Be₂PAt (space group #122) | DFT (r2SCAN) | formation energy per atom -0.3 eV atom⁻¹
YRu2GaSi (space group I4mm) | DFT (r2SCAN) | formation energy per atom -0.7 eV atom⁻¹
NbTaGa (space group #194) | DFT-PBEsol | formation energy per atom -0.2 eV atom⁻¹
Ba₈BiP₄ (space group #12) | r2SCAN+rVV10 | formation energy per atom -1.1 eV atom⁻¹
Au5Ge2As3 (space group P1) | r2SCAN+rVV10 | formation energy per atom 0.0 eV atom⁻¹
Sc₅ZrCu₄ (space group #123) | DFT (r2SCAN) | formation energy per atom -0.2 eV atom⁻¹
Cs₂Cd₂SnTe₄ (space group #12) | DFT (LDA) (remark: doubtful: it includes the strain energy of another functional's geometry) | formation energy per atom -0.6 eV atom⁻¹
In₃Al₂AsSb₄ (space group #5) | r2SCAN+D3(BJ) (remark: doubtful: it includes the strain energy of another functional's geometry) | formation energy per atom -0.3 eV atom⁻¹
Ta2AlC MAX phase (space group P63/mmc) | DFT (r2SCAN) | formation energy per atom -0.6 eV atom⁻¹
Li₃IrO₃ (space group #71) | DFT (r2SCAN) | formation energy per atom -1.5 eV atom⁻¹
Os₃Ge₃As₄ (space group #229) | r2SCAN+rVV10 | formation energy per atom 0.0 eV atom⁻¹
Y2Cu2MgS5 (space group Cmcm) | r2SCAN+rVV10 | formation energy per atom -1.6 eV atom⁻¹
Ca4Au3Ge (space group Pmm2) | DFT (r2SCAN) | formation energy per atom -0.8 eV atom⁻¹
Rb₂NaHgF₆ (space group #139) | DFT (r2SCAN) | formation energy per atom -2.4 eV atom⁻¹
Ga₂Al₃N₅ (space group #160) | DFT (r2SCAN) | formation energy per atom -1.3 eV atom⁻¹
BaCa₂Zn₂ (space group #65) | DFT (r2SCAN) | formation energy per atom -0.2 eV atom⁻¹
PrB₆ (praseodymium hexaboride) (space group #221) | PBE0 | formation energy per atom -0.5 eV atom⁻¹
Pt3InAs5 (space group P-3) | r2SCAN+rVV10 | formation energy per atom -0.5 eV atom⁻¹
Nb2PtS4Se2 (space group P3m1) | DFT (LDA) | formation energy per atom -0.9 eV atom⁻¹
CsCaScF₆ (space group #74) | DFT (r2SCAN) | formation energy per atom -4.0 eV atom⁻¹
Mo₂PdPt₃ (space group #25) | DFT (r2SCAN) | formation energy per atom -0.3 eV atom⁻¹
K₅NaO₂Cl₂ (space group #38) | r2SCAN+rVV10 | formation energy per atom -1.6 eV atom⁻¹
Na₃Pm₂HoSe₆ (space group #12) | r2SCAN+rVV10 | formation energy per atom -2.0 eV atom⁻¹
La₄PdPSeS (space group #10) | DFT (r2SCAN) | formation energy per atom -1.8 eV atom⁻¹
AuIn2Te4 (space group P3m1) | r2SCAN+rVV10 | formation energy per atom -0.2 eV atom⁻¹
Mn₄Co₁₁Ge₅ (space group #166) | DFT (r2SCAN) | formation energy per atom -0.2 eV atom⁻¹
Ba₂HfNbO₆ (space group #225) | r2SCAN+rVV10 | formation energy per atom -3.4 eV atom⁻¹
Cs₂KTiBr₆ (space group #71) | r2SCAN+U+rVV10 | formation energy per atom -1.8 eV atom⁻¹
K₂Nd₂US₆ (space group #12) | r2SCAN+rVV10 | formation energy per atom -2.0 eV atom⁻¹
BaNiP₂O₇ (barium nickel pyrophosphate) (space group #2) | r2SCAN+U | formation energy per atom -2.6 eV atom⁻¹
monoclinic boron sulfide (space group #14) | BEEF-vdW | formation energy per atom -0.5 eV atom⁻¹; vs experiment: formation enthalpy = -60.3 kcal/mol (298.15 K, crystalline)
NiZnAs (space group #216) | optB88-vdW | formation energy per atom -0.2 eV atom⁻¹